Calculated properties

GdRbS2 (space group R-3m) was studied in r2SCAN+rVV10, where its Curie-Weiss temperature θ_CW equals -11 K.
Cl3FrNi (space group P63/mmc) was studied in r2SCAN+U+rVV10, where its Curie-Weiss temperature θ_CW equals -14 K.
CoCs2O4Si (space group Cmc21) was studied in r2SCAN+U, where its Curie-Weiss temperature θ_CW equals -12 K.
Within r2SCAN+U+rVV10, CsMnInCl6 (space group P312) is found to have a Curie-Weiss temperature θ_CW of -1.5 K.
Within r2SCAN+U, CoGeTeO6 (space group P-31c) is found to have a Curie-Weiss temperature θ_CW of -25 K.